First-principles data

formula	space group	system	theory	result
Ag4BC	P4/mmm	-	r²SCAN	lowest optical phonon frequency at Γ (imaginary shown as negative) -31.83 1/cm
rhombohedral LiRuF6	R-3, no. 148	-	r²SCAN	lowest optical phonon frequency at Γ (imaginary shown as negative) 102.6 1/cm
Ag2MnSiS3Se	Cm	-	MACE-MPA-0 (machine-learned potential)	lowest optical phonon frequency at Γ (imaginary shown as negative) 40.73 1/cm
Ca3In2O6	I4/mmm	at 6 GPa	r²SCAN	lowest optical phonon frequency at Γ (imaginary shown as negative) -158.0 1/cm; average electronic part of the relative permittivity 3.852; directionally averaged long-wavelength refractive index 1.962
monoclinic AuBi3O6	P2/m, no. 10	-	GGA-PBEsol	lowest optical phonon frequency at Γ (imaginary shown as negative) 50.18 1/cm
tetragonal Ga7PSb6	I-4m2, no. 119	-	r²SCAN	lowest optical phonon frequency at Γ (imaginary shown as negative) 39.36 1/cm; orientation-averaged phonon thermal conductivity at 300 K 18.13 W m-1 K-1; κL (⊥ c, 300 K) 20.76 W m-1 K-1; mean κ_lat of the monoisotopic crystal at T = 300 K 18.48 W m-1 K-1
wurtzite GaP	P63mc	+1.5% biaxial strain in the (10-10) plane, other dimensions held	GGA-PBEsol	lowest optical phonon frequency at Γ (imaginary shown as negative) 77.48 1/cm
1T-titanium(IV) sulfide	-	-	HSE06+D3(BJ)	lowest optical phonon frequency at Γ (imaginary shown as negative) 150.5 1/cm
RbNaMg2P2	P4mm	-	BEEF-vdW	lowest optical phonon frequency at Γ (imaginary shown as negative) 46.28 1/cm
LiHTe	Ama2	-	optPBE-vdW	lowest optical phonon frequency at Γ (imaginary shown as negative) 57.77 1/cm
CrCuTe4	P2/m	-1.5% biaxial strain in the (100) plane	MACE-MPA-0 (machine-learned potential)	lowest optical phonon frequency at Γ (imaginary shown as negative) 47.28 1/cm
rhombohedral ordered Al0.2Ga0.8P0.8Sb0.2	R3m, no. 160	-	GGA-PBEsol	lowest optical phonon frequency at Γ (imaginary shown as negative) 41.09 1/cm; orientation-averaged phonon thermal conductivity at 300 K 23.64 W m-1 K-1; κL (⊥ c, 300 K) 30.21 W m-1 K-1; mean κ_lat of the monoisotopic crystal at T = 300 K 24.48 W m-1 K-1
Ge2S3Te	P3m1	-	rVV10	lowest optical phonon frequency at Γ (imaginary shown as negative) 26.88 1/cm
AgZn2Ga	R3m	+2.25% shear strain between [1-100] and [11-20]	PET-MAD-S 1.6 (machine-learned potential)	lowest optical phonon frequency at Γ (imaginary shown as negative) 53.56 1/cm
L12 TaIr3	Pm-3m, no. 221	at 8 gigapascals	HISS	lowest optical phonon frequency at Γ (imaginary shown as negative) 142.7 1/cm
tetragonal ordered CuGa0.5Al0.5Se2	I-4, no. 82	+1.8% [110]/[001] shear strain	HSE	lowest optical phonon frequency at Γ (imaginary shown as negative) 63.67 1/cm
4H-germanium carbide	-	uniaxial [0001] strain of -3%	GGA-PBEsol	lowest optical phonon frequency at Γ (imaginary shown as negative) 116.9 1/cm; average electronic part of the relative permittivity 7.890; directionally averaged long-wavelength refractive index 2.809; ne − no -0.036
tetragonal ThSiSe	I4/mmm, no. 139	+3% [110]/[001] shear strain	r²SCAN	lowest optical phonon frequency at Γ (imaginary shown as negative) -199.8 1/cm
TiMoPtAl3	Amm2	-	r²SCAN	lowest optical phonon frequency at Γ (imaginary shown as negative) 122.3 1/cm
monoclinic ordered In2Se2.5S0.5	Pm, no. 6	-	GGA-PBEsol	lowest optical phonon frequency at Γ (imaginary shown as negative) 26.60 1/cm
tetragonal AgNi2AlO4	I-42m, no. 121	+2.4% isotropic strain within the (110) plane	BEEF-vdW	lowest optical phonon frequency at Γ (imaginary shown as negative) -290.4 1/cm
tetragonal Sc2LiCu2	I4/mmm, no. 139	-	MACE-MPA-0 (machine-learned potential)	lowest optical phonon frequency at Γ (imaginary shown as negative) 95.36 1/cm
orthorhombic Ga3AlPBi3	Amm2, no. 38	-	HSE	lowest optical phonon frequency at Γ (imaginary shown as negative) 30.46 1/cm
orthorhombic BiAuOSe	Cmme, no. 67	-	GGA-PBEsol	lowest optical phonon frequency at Γ (imaginary shown as negative) 19.09 1/cm